DFT results

| Formula | Space group | Functional | Remark | Result |
|---|---|---|---|---|
| In5RhNd | P4/mmm | r²SCAN | - | energy above hull 0.0 meV/atom; states at Fermi level 0.26 per eV per atom; unenhanced Sommerfeld coefficient 4.34 mJ/(mol K²); density 8.30 g/cm³ |
| Al3B28 | P1 | r²SCAN | - | energy above hull 0.0 meV/atom; cohesive energy 5.98 eV/atom; states at Fermi level 0.04 per eV per atom; unenhanced Sommerfeld coefficient 2.5 mJ/(mol K²); density 2.62 g/cm³ |
| Pd2Ca2Sr | C2/c | r²SCAN | - | energy above hull 77 meV/atom; cohesive energy 3.35 eV/atom; states at Fermi level 0.50 per eV per atom; unenhanced Sommerfeld coefficient 5.85 mJ/(mol K²); density 4.35 g/cm³ |
| ordered Ta0.5Nb0.5VN2 | Pmm2 | PBEsol+DMFT | - | electronic heat capacity coefficient γ 0.676 mJ/(mol K²) |
| Au3AgPd6 | P21/m | r²SCAN | - | energy above hull 28 meV/atom; cohesive energy 3.83 eV/atom; states at Fermi level 0.82 per eV per atom; unenhanced Sommerfeld coefficient 19.4 mJ/(mol K²); density 13.92 g/cm³; formation energy with spin-orbit coupling -0.065 eV/atom |
| V3Zn3C | Fd-3m | r²SCAN | - | energy above hull 3 meV/atom; cohesive energy 4.02 eV/atom; states at Fermi level 0.32 per eV per atom; unenhanced Sommerfeld coefficient 5.18 mJ/(mol K²); density 7.03 g/cm³ |
| amorphous Ta51Hf49 oxide | - | r2SCAN+rVV10 | a learned potential made the glass | vibrational entropy at 300 K 2.44 k_B per atom; zero-point energy 70.3 meV/atom |
| Al3O4F | Cc | r²SCAN | - | isochoric heat capacity (50 K) 4.0 J/(mol K); isochoric heat capacity (100 K) 28.0 J/(mol K); isochoric heat capacity (200 K) 89.6 J/(mol K); isochoric heat capacity (298 K) 130.4 J/(mol K); isochoric heat capacity (600 K) 176.8 J/(mol K); isochoric heat capacity (1000 K) 191.2 J/(mol K) |